- HfSb5Y3 (space group P63/mcm): r2SCAN+rVV10 unscreened Drude plasma energy 3.20 eV, smallest eigenvalue of the unscreened plasma frequency tensor 1.84 eV, lowest plasmon frequency 15.63 eV, solar absorptance of an opaque sample 47 %, fraction of daylight transmitted by a 10-nm-thick film 19 %, hyperbolic bandwidth 0.00 eV
- Ba3AlO4 (space group Pnma): DFT-r2SCAN d(log moment)/d(log volume) 0.34, bulk modulus of elasticity 62.0 GPa
- Ti3Mo3PdAl (space group R3): DFT-r2SCAN density of states N(E) averaged over approximately EF ± 0.2 eV 0.982 states/eV per atom
- Ga3MgZn2 (space group R-3m): DFT-r2SCAN real permittivity ε′ at 633 nm -37, ε″(633 nm) 24
- CaPdSr2 (space group Pnma): G₀W₀@r2SCAN G0W0 electron lifetime at 2 eV 3.12 fs, hot-electron inelastic mean free path at 2 eV calculated with G0W0 0.5 nm, hot-electron inelastic mean free path at 5 eV calculated with G0W0 0.2 nm, G0W0 quasiparticle lifetime of holes 2 eV below the Fermi level 4.0 fs, hole λ_inel (2 eV, G₀W₀) 1.1 nm
- C15H17CuN5O (space group P21): r2SCAN+rVV10 mean Bader basin volume V_Bader of Cu 11.4 Å³, mean Bader basin volume V_Bader of C 10.0 Å³, mean Bader basin volume V_Bader of O 15.2 Å³, mean Bader basin volume V_Bader of N 12.7 Å³, mean Bader basin volume V_Bader of H 6.3 Å³
- Sr3Pd4Sn7 (space group C2/m): DFT-r2SCAN avg. Bader charge (Sr) 1.37 e, avg. Bader charge (Pd) -0.91 e, avg. Bader charge (Sn) -0.07 e
- NZnZr2 (space group C2/m): DFT-PBEsol V/N 15.7 Å3/atom
- In2Se3 (space group Imm2), missing In atom, in the growth that favours it most: r2SCAN+rVV10 with HSE06 band edges E_form (EF at midgap) 1.39 eV
- O6SrV2 (space group C2/m), Cl-for-O substitution, site 4i at 0.32 0 0.85: DD-RSH-CAM (remark: further charges may be stable; The perfect crystal gains by a distortion that a defect or a carrier set off in another calculation, so it is probably unstable at 0 K, and these numbers are for the undistorted form) (+/0) thermodynamic transition level above the valence band edge 2.04 eV, (+/0) thermodynamic transition level below the conduction band edge 3.26 eV
- K2LiNaSe2 (space group Ibam): r2SCAN+rVV10 size of the Na NMR quadrupolar coupling CQ 1.22 MHz, highest pure quadrupole resonance frequency of sodium 0.662 MHz, Vzz(Li) -0.03 ×10²¹ V/m², ηQ(Li) 0.07, size of the Li NMR quadrupolar coupling CQ 0.029 MHz, highest pure quadrupole resonance frequency of lithium 0.014 MHz
- inverse spinel Al2NiO4 (space group Imma): r2SCAN+U ratio of bulk modulus to shear modulus 1.90, longitudinal sound velocity vL 9.24 km s⁻¹, shear-wave speed cs 5.14 km s⁻¹, average acoustic velocity 5.73 km s⁻¹, Debye temp. 811 K, κ_min 2.5 W/m-K